Simulation summary

Task: estimate the optB88-vdW result for Cu4SiP (R-3m).
Answer: cell volume (hexagonal axes) 254.1 Å³ and number of formula units Z 3

Q: What does DFT (r2SCAN) give for Ti3Fe2Hg2 (I4/mmm)?
A: The cell volume (Z = 2) is 227.2 Å³.

Q: What does hybrid DFT (HSE06) give for NaYBe2F8 (I-4m2)?
A: The cell volume is 281.3 Å³ and the number of formula units Z is 2.

Q: What does hybrid DFT (HSE06) give for D019 Fe3Sn (P63/mmc)?
A: The cell volume is 118.4 Å³ and the number of atoms in the cell is 8.

Task: estimate the DFT (r2SCAN) result for MoSi2-type FeAl2.
Answer: cell volume 75.60 Å³ and number of atoms in the cell 6

Task: estimate the HSEsol result for BaZnOTe (P63mc).
Answer: cell volume 200.4 Å³, number of formula units Z 2 and volume per atom 25.05 Å³

Q: What does PET-MAD-S 1.6 (machine-learned potential) give for PbMg4S3Se2 (Imm2)?
A: The cell volume (20 atoms) is 527.1 Å³.

Task: estimate the DFT (r2SCAN) result for CsSrSb (P4/nmm).
Answer: cell volume (Z = 2) 290.6 Å³

Q: What does DFT (r2SCAN) give for ScSn2NbO6 (R3m)?
A: The cell volume (hexagonal axes, Z = 3) is 416.1 Å³.

Q: What does SevenNet-l3i5 (machine-learned potential) give for HfZrSiGe (Pmn21)?
A: The cell volume is 144.9 Å³ and the number of atoms in the cell is 8.

Q: What does DFT (PBEsol) give for cubic silver(I) oxide (Pn-3m)?
A: The cell volume (Z = 2) is 104.9 Å³.

Q: What does r²SCAN+rVV10 give for Li3Cu2Cr5Se10 (R3m)?
A: The cell volume (hexagonal axes, 60 atoms) is 1107 Å³.

Q: What does DFT (r2SCAN) give for RePt3 (R-3m)?
A: The cell volume (hexagonal axes) is 180.7 Å³ and the number of formula units Z is 3.

Q: What does hybrid DFT (HSE06) give for Sn2LaTaO6 (R-3)?
A: The cell volume (hexagonal axes) is 462.5 Å³ and the number of atoms in the cell is 30.

Task: estimate the DFT (r2SCAN) result for Sr2Ag8ZnHg (P-6m2).
Answer: cell volume (12 atoms) 260.6 Å³

Task: estimate the DFT (r2SCAN) result for Rb2Na2HgP2 (R-3m).
Answer: cell volume (hexagonal axes, 21 atoms) 698.9 Å³ and volume per atom 33.28 Å³